Crystal  Symmetry  System  Method  Remark  Result
Sc3MgGa2  P4/mmm, #123  -  PET-OMAD-S (machine-learned potential)  -  bulk modulus K 63 GPa
(100) Sc2ZnAl2 surface  P4/mbm, #127  9.8 Å thick film  DFT (LDA)  doubtful: it includes the strain energy of another functional's geometry  surface energy per unit area 1.7 J m-2
NbRu5Si4  P4/mmm, #123  -  DFT-r2SCAN  -  imaginary part of the interband dielectric function at 0.5 eV 28; imaginary part of the interband dielectric function at 0.75 eV 15; imaginary part of the interband dielectric function at 1 eV 14; imaginary part of the interband dielectric function at 1.25 eV 11; imaginary part of the interband dielectric function at 1.5 eV 10; imaginary part of the interband dielectric function at 2 eV 14
Sb2TeSe2  R-3m, #166  -  r2SCAN and r2SCAN+rVV10  -  electronic contribution to the dielectric constant 27.3; ionic contribution to the dielectric constant 220; refr. index 5.22; linear birefringence 1.484; reflectance R (hν < Eg) 0.460; αel 31.0 Å³ per formula unit
MgRu2O8  P1, #1  -  DFT-HSE06  -  calculated smallest direct band-gap energy Eg,dir 0.64 eV
Sr3Al2P4  C2/c, #15  hole-type charge carriers  HSE06 + spin-orbit coupling  -  maximum PF/τ at room temperature 4.1 ×10¹⁰ W/(m K² s); maximum PF/τ at 600 K 10 ×10¹⁰ W/(m K² s); maximum PF/τ at 900 K 16 ×10¹⁰ W/(m K² s)
interface between YGa6 and Si (001)  -  -  DFT-r2SCAN  -  energy per unit interface area 0.54 J m-2
cotunnite-type lead bromide  -  -  r2SCAN+rVV10 and r2SCAN  -  Raman shift Δν̃ of the most intense peak 111 cm^-1; % of total integrated Raman intensity in the dominant peak 35; absolute Raman efficiency of the dominant peak 990 ×10⁻⁹ per cm per sr; sum of the scattering efficiencies of all Raman lines 2900 ×10⁻⁹ per cm per sr; average electronic dielectric constant 5.56
C6H6IP  P2_1/m, #11  under an applied pressure of 1 GPa  HSE06+D3  -  calculated lowest direct bandgap 3.766 eV
ordered PtGe0.5Sn0.5  Pmma, #51  -  DFT-HSE06  -  calculated bandgap 0.0 eV
Nb2S9  P-1  -  r2SCAN+rVV10  -  elastic constant C24 10.3 GPa; elastic constant C25 7.1 GPa; elastic constant C26 9.2 GPa; elastic constant C34 13.9 GPa; elastic constant C35 12.5 GPa; elastic constant C36 5.0 GPa
Sr2AuGa3Al4  P-4m2, #115  -  DFT-r2SCAN  -  minimum gallium–aluminum bond distance d_min 2.59 Å; minimum gold–aluminum bond distance d_min 2.60 Å; minimum strontium–gallium bond distance d_min 3.34 Å